{"formula": "triclinic ZnCl₆", "sg": "P-1, triclinic", "xc": "r²SCAN+rVV10", "calculated band gap [eV]": 2.33}
{"formula": "monoclinic In₂GeS₄", "sg": "C2/m, monoclinic", "xc": "r²SCAN", "electron density of states mass [m_e]": 0.58, "effective density of conduction states at 300 K [per cm³]": 1.1e+19, "distance to the next conduction band [eV]": 0.94, "hole mass [m_e]": 0.44, "hole density of states mass [m_e]": 1.3, "effective density of valence states at 300 K [per cm³]": 3.9e+19}
{"formula": "rhombohedral Cu₅Ge", "sg": "R32, rhombohedral", "xc": "MACE-MPA-0 (machine-learned potential)", "energy of formation [eV/atom]": -0.01}
{"formula": "monoclinic Hf₃TiN₄Br₄", "sg": "Pm, monoclinic", "xc": "rVV10", "volume [Å³/atom]": 18.3}
{"formula": "rhombohedral germanium monotelluride (GeTe)", "sg": "R-3m, rhombohedral", "case": "freestanding sheet, 4 layers", "xc": "rVV10", "cleavage energy [J/m2]": 0.38}
{"formula": "CoPt3Ni2", "sg": "C2/m", "case": "(100) surface, 12.9 Å film", "xc": "rev-vdW-DF2", "remark": "doubtful: it includes the strain energy of another functional's geometry", "surface energy [J/m2]": 1.94}
{"formula": "SrAgIn2Sn", "sg": "I4mm", "xc": "r²SCAN+rVV10", "density of states within about 0.2 eV of the Fermi level [states/eV per atom]": 0.211}
{"formula": "Pt2Ga", "sg": "Pnma", "xc": "r²SCAN", "electrons per atom (filled shells, Pt 5d)": 9.0, "band centre from the Fermi level (filled shells, Pt 5d) [eV]": -3.47, "electrons per atom (filled shells, Ga 4s)": 1.1, "band centre from the Fermi level (filled shells, Ga 4s) [eV]": -7.81, "electrons per atom (filled shells, Ga 4p)": 2.2, "band centre from the Fermi level (filled shells, Ga 4p) [eV]": -4.81}
{"formula": "ScTiNiSi2", "sg": "Pmmn", "xc": "r²SCAN", "density [g/cm³]": 4.63, "energy above competing phases [meV/atom]": 87, "cohesive energy [eV/atom]": 5.32, "states at Fermi level [per eV per atom]": 0.64}
{"formula": "Cu3Au-type NiPt₃ (100)", "case": "outermost layer NiPt, subsurface 2 Pt", "xc": "r²SCAN", "work function [eV]": 5.30}
{"formula": "monoclinic Na₃CeI₆", "sg": "C2, monoclinic", "xc": "r²SCAN+U", "electron density of states mass [m_e]": 28, "effective density of conduction states at 300 K [per cm³]": 3.7e+21, "distance to the next conduction band of its spin [eV]": 0.00, "distance to the conduction bottom of the other spin [eV]": 0.88, "hole density of states mass [m_e]": 21, "effective density of valence states at 300 K [per cm³]": 2.4e+21}
{"formula": "monoclinic Li₄Mn₈Fe₃AlO₁₆", "sg": "Pm, monoclinic", "xc": "r²SCAN+U", "net moment [μB/atom]": 0.78}